In2SnO5 (Cmc21) was studied in HSE06, where its conventional cell volume (Z = 4) equals 449.0 Å³.

Ca$_{2}$SrB$_{18}$ (P4/mmm) was studied in r2SCAN, where its conventional cell volume (Z = 1) equals 215.0 Å³.

Within PET-OMAD-S (machine-learned potential), HgSnSeTe (P4/mmm) is found to have a conventional cell volume of 106.8 Å³, a number of formula units Z of 1 and a volume per atom of 26.71 Å³.

V$_{4}$LiO$_{8}$ (I$\bar{4}$m2) was studied in r2SCAN, where its conventional cell volume equals 280.0 Å³ and its number of formula units Z equals 2.

Within LDA, InAlPAs (P3m1) is found to have a conventional cell volume of 93.60 Å³ and a number of formula units Z of 1.

Within r2SCAN, YNa$_{2}$IO$_{6}$ (P2$_{1}$/c) is found to have a conventional cell volume of 251.6 Å³, a number of atoms in the cell of 20 and a volume per atom of 12.58 Å³.

InCu$_{4}$La (Cmmm) was studied in SOGGA, where its conventional cell volume equals 201.4 Å³, its number of formula units Z equals 2 and its volume per atom equals 16.78 Å³.

RuAl2 (Fm-3m) was studied in SCAN, where its conventional cell volume equals 194.6 Å³ and its number of formula units Z equals 4.

SnSi2Ge3 (I-4m2) was studied in PBE, where its conventional cell volume (Z = 2) equals 293.1 Å³.

Bi$_{5}$MnZr$_{10}$ (I422) was studied in r2SCAN, where its conventional cell volume equals 733.4 Å³ and its number of atoms in the cell equals 32.

Within MS0, rock salt InP is found to have a conventional cell volume (Z = 4) of 165.7 Å³.

Pt$_{2}$RhRu$_{3}$ (P3m1) was studied in LDA, where its conventional cell volume (Z = 1) equals 82.83 Å³ and its volume per atom equals 13.80 Å³.

Within PBEsol, Ga$_{2}$InPSb$_{2}$ (Cm) is found to have a conventional cell volume (12 atoms) of 327.2 Å³.

Within r2SCAN, SrPt2B2C (I4/mmm) is found to have a conventional cell volume (Z = 2) of 161.4 Å³.

MgB2SiN4 (I-42m) was studied in r²SCAN+D3(BJ)-ATM, where its conventional cell volume (Z = 2) equals 128.1 Å³.

Within PBEsol, Co$_{4}$Ir$_{2}$MoNb (Cmmm) is found to have a conventional cell volume of 199.6 Å³ and a number of formula units Z of 2.

Within PBEsol, ScCsTe$_{2}$ (P6$_{3}$/mmc) is found to have a conventional cell volume of 275.9 Å³, a number of formula units Z of 2 and a volume per atom of 34.48 Å³.

In$_{4}$PN$_{2}$Sb (I$\bar{4}$) was studied in MACE-MPA-0 (machine-learned potential), where its conventional cell volume (16 atoms) equals 354.1 Å³ and its volume per atom equals 22.13 Å³.

Within PBEsol, Cd3SeTe2 (I-4m2) is found to have a conventional cell volume of 385.8 Å³ and a number of formula units Z of 2.

Within r2SCAN, CsCl-type AuCs (Pm$\bar{3}$m) is found to have a conventional cell volume of 78.08 Å³, a number of formula units Z of 1 and a volume per atom of 39.04 Å³.

Within SevenNet-l3i5 (machine-learned potential), Ti$_{2}$WVO$_{8}$ (Pmmm) (remark: doubtful: it relaxed to a cell whose proportions differ from the given one's by over 8%) is found to have a conventional cell volume of 133.0 Å³ and a number of atoms in the cell of 12.

Within r2SCAN, Al$_{2}$Te$_{3}$ (Imm2) is found to have a conventional cell volume (10 atoms) of 327.3 Å³.

Within PBE, ZrTi2 (P63/mmc) is found to have a conventional cell volume (Z = 4) of 234.4 Å³.

CaCu2O4 (Pbcm) was studied in r²SCAN+U, where its conventional cell volume equals 318.6 Å³ and its number of formula units Z equals 4.

Within LDA, Ca2BiBr (R-3m) is found to have a conventional cell volume (hexagonal axes) of 366.2 Å³ and a number of atoms in the cell of 12.

RuTiSr$_{2}$O$_{6}$ (Fm$\bar{3}$m) was studied in SevenNet-0 (machine-learned potential), where its conventional cell volume (40 atoms) equals 496.3 Å³.

Within r²SCANh, GaO (Imm2) is found to have a conventional cell volume (Z = 4) of 121.6 Å³ and a volume per atom of 15.20 Å³.

Ni$_{3}$PtRu$_{4}$ (P4/mmm) was studied in PBE, where its conventional cell volume (Z = 1) equals 104.1 Å³ and its volume per atom equals 13.02 Å³.

In4GaB2Sb7 (Imm2) was studied in r2SCAN, where its conventional cell volume (Z = 2) equals 803.9 Å³.

Within r2SCAN, CdMgCs$_{2}$P$_{2}$ (P$\bar{4}$m2) is found to have a conventional cell volume of 177.6 Å³, a number of formula units Z of 1 and a volume per atom of 29.59 Å³.

AlGa$_{3}$In$_{3}$Sb$_{7}$ (R3m) was studied in r2SCAN, where its conventional cell volume (hexagonal axes) equals 1328 Å³ and its number of atoms in the cell equals 42.

In$_{3}$Au (I4/mmm) was studied in PET-OMat-S (machine-learned potential), where its conventional cell volume (8 atoms) equals 195.7 Å³.